{"formula": "Na2TcCl2F4", "sg": "No. 12", "xc": "DFT-r2SCAN", "magnetic moment [μB per atom]": 0.33}
{"formula": "MnNbO3", "sg": "R-3c", "xc": "DFT-PBEsol", "magnetic moment [μB per atom]": 0.82}
{"formula": "szomolnokite (FeSO4·H2O)", "sg": "C2/c", "xc": "PBE0", "remark": "in its own antiferromagnetic order", "magnetic moment [μB per atom]": 0.00}
{"formula": "L12 MnNi3", "sg": "Pm-3m", "case": "(311) surface, 4.2 Å film", "xc": "HISS", "magnetic moment [μB per atom]": 1.64}
{"formula": "Ta7W2ReSb2", "sg": "No. 115", "xc": "r2SCAN+rVV10", "magnetic moment [μB per atom]": 0.00}
{"formula": "SnMn2SeS2", "sg": "No. 12", "xc": "DFT-HSE06", "remark": "not the ground state", "magnetic moment [μB per atom]": 1.09}
{"formula": "Co3Ni7", "sg": "No. 38", "xc": "DFT-r2SCAN", "magnetic moment [μB per atom]": 1.08}
{"formula": "KN2", "sg": "No. 12", "xc": "DFT-r2SCAN", "magnetic moment [μB per atom]": 0.00}
{"formula": "La6CoIn2Ga", "sg": "No. 148", "xc": "DFT-r2SCAN", "magnetic moment [μB per atom]": 0.00}
{"formula": "Au7Co", "sg": "No. 225", "xc": "PBEsol+SOC", "remark": "not the ground state", "magnetic moment [μB per atom]": 0.22}
{"formula": "WTi3O8", "sg": "Immm", "case": "-2.4% biaxial strain in the (001) plane", "xc": "DFT-PBEsol", "magnetic moment [μB per atom]": 0.01}
{"formula": "Mn2RhIr", "sg": "I4/mmm", "xc": "DFT-r2SCAN", "magnetic moment [μB per atom]": 0.00}
{"formula": "Zr5Mn4Ni", "sg": "P4/mmm", "xc": "DFT-r2SCAN", "magnetic moment [μB per atom]": 0.06}
{"formula": "BaMoAsO6", "sg": "No. 149", "xc": "DFT-r2SCAN", "magnetic moment [μB per atom]": 0.11}
{"formula": "RhPt12Ga3", "sg": "No. 123", "xc": "DFT-r2SCAN", "magnetic moment [μB per atom]": 0.14}
{"formula": "VP2S6", "sg": "No. 146", "case": "ultrathin sheet, 1L", "xc": "r2SCAN+rVV10", "magnetic moment [μB per atom]": 0.11}
{"formula": "VPt", "sg": "No. 221", "case": "at the lattice parameters of TiPt", "xc": "PBEsol+SOC", "magnetic moment [μB per atom]": 1.03}
{"formula": "K2Cu3US5", "sg": "No. 63", "xc": "DFT-r2SCAN", "magnetic moment [μB per atom]": 0.00}
{"formula": "Cs3Ce2NpTe6", "sg": "No. 12", "xc": "r2SCAN+rVV10", "magnetic moment [μB per atom]": 0.00}
{"formula": "CePuO4", "sg": "No. 166", "xc": "DFT-r2SCAN", "magnetic moment [μB per atom]": 0.67}
{"formula": "U2N2Se", "sg": "No. 164", "xc": "DFT-r2SCAN", "magnetic moment [μB per atom]": 0.00}
{"formula": "Mg3TeS2", "sg": "No. 36", "xc": "r2SCAN+rVV10", "magnetic moment [μB per atom]": 0.00}
{"formula": "MnO2", "sg": "No. 87", "xc": "r2SCAN+U", "magnetic moment [μB per atom]": 0.00}
{"formula": "YSc2Ag", "sg": "No. 99", "xc": "DFT-r2SCAN", "magnetic moment [μB per atom]": 0.61}